First-principles data

rhombohedral ordered Mg0.5Zn0.5Te (space group R3m, No. 160) / PET-OMAD-S (machine-learned potential) / unit cell volume (hexagonal axes) 367.1 Å³ / number of atoms in the cell 12
orthorhombic Au4S3Tl2 (space group Pmmn, No. 59) / r2SCAN / unit cell volume 443.0 Å³ / number of atoms in the cell 18
Sr2PdCu (space group R3m) / vdW-DF-cx / unit cell volume (hexagonal axes, 12 atoms) 373.6 Å³
TaW3S8 (space group Cm) / GFN1-xTB (tight binding) / unit cell volume (Z = 2) 398.1 Å³
Cu3SbTe4 (space group C2/m) / MACE-MPA-0 (machine-learned potential) / unit cell volume 387.9 Å³ / number of atoms in the cell 16 / volume per atom 24.25 Å³
trigonal N2Pb2TiZr3 (space group P3m1, No. 156) / r2SCAN / unit cell volume 138.2 Å³ / number of formula units Z 1
tetragonal Pb4S5Zn (space group I-4m2, No. 119) / r2SCAN / unit cell volume 630.2 Å³ / number of atoms in the cell 20
orthorhombic ordered Ta0.5Nb0.5WCN (space group Pmm2, No. 25) / PBEsol / unit cell volume (8 atoms) 83.94 Å³
rhombohedral KS2Sm (space group R-3m, No. 166) / r2SCAN / unit cell volume (hexagonal axes, 12 atoms) 325.1 Å³
trigonal S2Se4Sn2Ti (space group P3m1, No. 156) / HSE06+D3 / unit cell volume (9 atoms) 217.6 Å³
tetragonal CN2Ti2Zr (space group I4/mmm, No. 139) / PBEsol / unit cell volume (Z = 2) 126.5 Å³
SbAsN6 (space group R3) / HSE06 / unit cell volume (hexagonal axes) 277.2 Å³ / number of atoms in the cell 24
TaSbO5 (space group Pm) / SevenNet-l3i5 (machine-learned potential) (remark: doubtful) / unit cell volume (7 atoms) 98.98 Å³
hexagonal NTi (space group P63/mmc, No. 194) / PBEsol / unit cell volume 43.71 Å³ / number of atoms in the cell 4
cubic Cs2O (space group Fm-3m, No. 225) / MACE-MPA-0 (machine-learned potential) / unit cell volume (Z = 4) 384.6 Å³ / volume per atom 32.05 Å³
rhombohedral Sr2Zn7 (space group R-3m, No. 166) / r2SCAN / unit cell volume (hexagonal axes) 1055 Å³ / number of formula units Z 6 / volume per atom 19.54 Å³
CdSiP2 (space group I-42d) / HSEsol / unit cell volume (16 atoms) 332.0 Å³
rhombohedral BaBi2HfO6 (space group R3, No. 146) / HSE06 / unit cell volume (hexagonal axes) 491.2 Å³ / number of formula units Z 3 / volume per atom 16.37 Å³
monoclinic Cu2Pt (space group C2/m, No. 12) / LDA / unit cell volume (12 atoms) 148.2 Å³
orthorhombic LaTe3Y (space group Cmcm, No. 63) / r2SCAN / unit cell volume 684.4 Å³ / number of atoms in the cell 20
wurtzite GaN / PBEsol / unit cell volume (4 atoms) 45.49 Å³
rhombohedral Ca2HgO3 (space group R-3m, No. 166) / WC / unit cell volume (hexagonal axes) 281.1 Å³ / number of atoms in the cell 18
trigonal Al6Ga2S3Se3Te2 (space group P3m1, No. 156) / PET-OMat-S+D3(BJ) (machine-learned potential) / unit cell volume 393.7 Å³ / number of formula units Z 1
tetragonal BrF2La2Sb (space group P4mm, No. 99) / SevenNet-0 (machine-learned potential) (remark: doubtful: it relaxed to a cell whose proportions differ from the given one's by over 8%) / unit cell volume 140.3 Å³ / number of atoms in the cell 6 / volume per atom 23.38 Å³
rhombohedral Bi6PbS4 (space group R-3m, No. 166) / r2SCAN / unit cell volume (hexagonal axes) 1002 Å³ / number of atoms in the cell 33
rhombohedral Bi10Pb13Te15 (space group R3m, No. 160) / r²SCAN+rVV10 / unit cell volume (hexagonal axes) 3908 Å³ / number of formula units Z 3 / volume per atom 34.28 Å³
monoclinic C10H8N6 (space group P21/c, No. 14) / rVV10 / unit cell volume 464.4 Å³ / number of formula units Z 2 / volume per atom 9.674 Å³
tetragonal C3HfTi2 (space group I4/mmm, No. 139) / MACE-MPA-0 (machine-learned potential) / unit cell volume 133.5 Å³ / number of atoms in the cell 12 / volume per atom 11.12 Å³
tetragonal As4Sc7Zr (space group I-42m, No. 121) / SOGGA / unit cell volume 461.6 Å³ / number of formula units Z 2
rhombohedral As5Ga2In3 (space group R3m, No. 160) / PBEsol / unit cell volume (hexagonal axes) 780.6 Å³ / number of formula units Z 3
Rb2CdSn (space group Cmcm) / PET-OMAD-S (machine-learned potential) / unit cell volume (16 atoms) 642.7 Å³
tetragonal BIr2Sc6 (space group P4/mmm, No. 123) / r2SCAN / unit cell volume 172.1 Å³ / number of formula units Z 1